LaFeH₇ (R3m), start: HSE06 by G₀W₀@HSE06 -> min. Eg^dir (G0W0, HSE06 start) 3.64 eV, G0W0 offset of the lowest direct gap above the band gap (HSE06 starting point) 0.31 eV
RbCdAs₃O₆ (P3), start: HSE06 by G₀W₀@HSE06 -> min. Eg^dir (G0W0, HSE06 start) 4.50 eV, G0W0 offset of the lowest direct gap above the band gap (HSE06 starting point) 0.04 eV
CsK₂Bi (Fm-3m), start: HSE06 by G₀W₀@HSE06 -> min. Eg^dir (G0W0, HSE06 start) 1.57 eV, G0W0 offset of the lowest direct gap above the band gap (HSE06 starting point) 0.00 eV
CH₃NH₃GeCl₃ perovskite (R3m) by G₀W₀@HSE06 -> min. Eg^dir (G0W0, HSE06 start) 5.05 eV, G0W0 offset of the lowest direct gap above the band gap (HSE06 starting point) 0.00 eV
Rb₂Ba₂O₃ (C2/m) by G₀W₀@HSE06 -> min. Eg^dir (G0W0, HSE06 start) 3.32 eV, G0W0 offset of the lowest direct gap above the band gap (HSE06 starting point) 0.42 eV
BaBe3O4 (P-62c), start: HSE06 by G₀W₀@HSE06 -> min. Eg^dir (G0W0, HSE06 start) 7.29 eV, G0W0 offset of the lowest direct gap above the band gap (HSE06 starting point) 0.11 eV
Cs₂PtTe₂ (Immm), start: HSE06 by G₀W₀@HSE06 -> min. Eg^dir (G0W0, HSE06 start) 2.86 eV, G0W0 offset of the lowest direct gap above the band gap (HSE06 starting point) 0.57 eV
PtHfO₄ (Cmmm), start: HSE06 by G₀W₀@HSE06 -> min. Eg^dir (G0W0, HSE06 start) 2.88 eV, G0W0 offset of the lowest direct gap above the band gap (HSE06 starting point) 0.00 eV